formula	space group	theory	result
Hf3Cl10	C2/m	DFT-r2SCAN	high-frequency dielectric constant 4.20
TiGeO4	I4_1md	DFT-r2SCAN	high-frequency dielectric constant 5.57; frequency of the softest optical mode at the Brillouin-zone center 59 cm^-1; highest phonon frequency at Γ with the non-analytical term correction 834 cm^-1; mean wavenumber of the polar vibrational modes 66 cm^-1
La2UO6	P-3m1	DFT-r2SCAN	high-frequency dielectric constant 5.52; frequency of the softest optical mode at the Brillouin-zone center 88 cm^-1; highest phonon frequency at Γ with the non-analytical term correction 761 cm^-1; ω_min of the polar optical modes 128 cm^-1; birefringence Δn at zero frequency 0.41
Ba3Hf2O7	I4/mmm	DFT-r2SCAN	high-frequency dielectric constant 4.16; frequency of the softest optical mode at the Brillouin-zone center 64 cm^-1; highest phonon frequency at Γ with the non-analytical term correction 685 cm^-1; mean wavenumber of the polar vibrational modes 149 cm^-1
GeNF	P2_13	DFT-r2SCAN	high-frequency dielectric constant 3.95; lowest optic-mode frequency ω_opt,min 134 cm^-1; highest phonon frequency at Γ with the non-analytical term correction 877 cm^-1; width of the negative-permittivity region between 770 and 1250 cm⁻¹ 89 cm^-1
Cs2PdC2	P-3m1	DFT-r2SCAN	high-frequency dielectric constant 4.81; frequency of the softest optical mode at the Brillouin-zone center 27 cm^-1; highest phonon frequency at Γ with the non-analytical term correction 1860 cm^-1
Li2SO4	P63/m	DFT-r2SCAN	high-frequency dielectric constant 2.14
lithium thioantimonate (Li3SbS4)	Pmn2_1	DFT-r2SCAN	high-frequency dielectric constant 4.12; frequency of the softest optical mode at the Brillouin-zone center 59 cm^-1; highest phonon frequency at Γ with the non-analytical term correction 438 cm^-1; mean wavenumber of the polar vibrational modes 304 cm^-1